{"formula": "a-Al0.85Nb0.15O1.65", "xc": "r2SCAN with HSE06's shift", "remark": "a learned potential made the glass", "theoretical optical gap E_opt from Tauc extrapolation [eV]": 4.559, "n at 633 nm": 1.811}
{"formula": "a-Hf0.62La0.38O1.81", "xc": "r2SCAN with HSE06's shift", "remark": "a learned potential made the glass", "theoretical optical gap E_opt from Tauc extrapolation [eV]": 5.435, "n at 633 nm": 2.067}
{"formula": "a-As16Ga7Sb18Se59", "xc": "r2SCAN with HSE06's shift", "remark": "a learned potential made the glass; this method failed a lab check: Tauc gap, between like materials", "theoretical optical gap E_opt from Tauc extrapolation [eV]": 1.55}
{"formula": "a-Hf0.52Si0.28Nb0.2O2.1", "xc": "r2SCAN with HSE06's shift", "remark": "a learned potential made the glass", "theoretical optical gap E_opt from Tauc extrapolation [eV]": 4.60, "n at 633 nm": 1.893}
{"formula": "a-SiAlBOxNy (Si:Al:B = 85:9:6, O:N = 38:62)", "xc": "r2SCAN with HSE06's shift", "remark": "a learned potential made the glass", "theoretical optical gap E_opt from Tauc extrapolation [eV]": 4.851, "n at 633 nm": 1.839}
{"formula": "a-Al0.64Zr0.3Hf0.06O1.68", "xc": "r2SCAN with HSE06's shift", "remark": "a learned potential made the glass", "theoretical optical gap E_opt from Tauc extrapolation [eV]": 5.468, "n at 633 nm": 1.892}
{"formula": "a-Ge17Sb50Se33", "xc": "r2SCAN with HSE06's shift", "remark": "a learned potential made the glass; this method failed a lab check: Tauc gap, between like materials", "theoretical optical gap E_opt from Tauc extrapolation [eV]": 0.446}
{"formula": "a-La0.56Al0.44O1.5", "xc": "r2SCAN with HSE06's shift", "remark": "a learned potential made the glass", "theoretical optical gap E_opt from Tauc extrapolation [eV]": 5.493, "n at 633 nm": 1.908}
{"formula": "a-In10Sb25Se16Te49", "xc": "r2SCAN with HSE06's shift", "remark": "a learned potential made the glass; this method failed a lab check: Tauc gap, between like materials", "theoretical optical gap E_opt from Tauc extrapolation [eV]": 0.773}
{"formula": "amorphous Al58Mg42 oxide", "xc": "r2SCAN with HSE06's shift", "remark": "a learned potential made the glass", "theoretical optical gap E_opt from Tauc extrapolation [eV]": 4.926, "n at 633 nm": 1.675}
{"formula": "a-Sn0.71Zr0.29O2", "xc": "r2SCAN with HSE06's shift", "remark": "a learned potential made the glass", "theoretical optical gap E_opt from Tauc extrapolation [eV]": 3.327, "n at 633 nm": 2.079}
{"formula": "amorphous Ta47W20Ti11Te22 oxide", "xc": "r2SCAN with HSE06's shift", "remark": "a learned potential made the glass", "theoretical optical gap E_opt from Tauc extrapolation [eV]": 4.056, "n at 633 nm": 2.097}